Ni₄Rh₂Pt₃ [C2/m, monoclinic] by r2SCAN meta-GGA → density of states at the Fermi level with spin-orbit coupling 0.97 per eV per atom, E_coh (SOC) 4.97 eV atom⁻¹
PrScO3 [Pnma] by a fit to the RPA's screening (on r2SCAN's bands) → inverse screening length μ 1.42 Å⁻¹
K₂CaCdSb₂ [P4̄m2, tetragonal] by r2SCAN+rVV10 → electric field gradient Vzz at K -0.55 ×10²¹ V/m², K-site field-gradient asymmetry parameter 0.36, K quadrupolar coupling constant CQ (absolute value) 0.805 MHz, highest ν_NQR(K) 0.411 MHz, electric field gradient Vzz at Ca -0.114 ×10²¹ V/m², Ca-site field-gradient asymmetry parameter 0.00
TiVO₄ [P2₁/m, monoclinic], (001) surface, 17.9 Å thick film by r2SCAN meta-GGA → magnetization M 0.17 Bohr magnetons per atom
amorphous Ge25Se46S29 by r2SCAN+rVV10 (remark: a learned potential made the glass) → high-frequency relative permittivity (ε∞) 5.46, static dielectric constant κ 7.15
EuYPb₆ [P4/mmm, tetragonal] by r2SCAN meta-GGA → Bader partial charge averaged over Eu sites 1.22 e, Bader partial charge averaged over Y sites 1.54 e, Bader partial charge averaged over Pb sites -0.46 e
BaMg₄Sn₂ [P4₂/mnm, tetragonal] by r2SCAN meta-GGA → G-modulus 23.8 GPa, elastic modulus 59.7 GPa, Poisson's coefficient ν 0.25, mass density 4.06 g/cm3, bulk modulus of elasticity 40.5 GPa, universal anisotropy factor AU 0.20
cochromite (cobalt chromite) by rev-vdW-DF2 → spin magnetic moment μS on the cobalt atom 2.21 Bohr magnetons, spin magnetic moment μS on the chromium atom 2.29 Bohr magnetons
MgCu₆Al₆ [Immm, orthorhombic] by r2SCAN meta-GGA → free-carrier plasma frequency 5.22 eV, root mean square (RMS) electron velocity on the Fermi surface 7.09 ×10⁵ m/s, ρλ 13.6 ×10⁻¹⁶ Ω m², min. plasma freq. 4.96 eV, ωp,max 5.67 eV, ρ × λ (best axis) 12.3 ×10⁻¹⁶ Ω m²
GaAlSb₂ [Pmn2₁, orthorhombic], (010) surface by r2SCAN+rVV10 → surface energy γ 0.67 J/m²
Ag₂SiS₃ [Cc, monoclinic] by r2SCAN meta-GGA → elastic constant C11 69.0 GPa, elastic constant C12 45.5 GPa, elastic constant C13 41.0 GPa, elastic constant C22 102 GPa, elastic constant C23 49.1 GPa, elastic constant C33 92.1 GPa
Ag₇PS₆ [P2₁3, cubic] by r2SCAN meta-GGA → m*_DOS (electrons) 0.23 m0, effective density of states in the conduction band at room temperature 2.8e+18 per cm³, energy separation between the two lowest conduction bands 0.56 eV, valence-band hole effective mass 4.9 m0, valence-band density-of-states effective mass 9.4 m0, effective valence band density of states (300 K) 7.3e+20 per cm³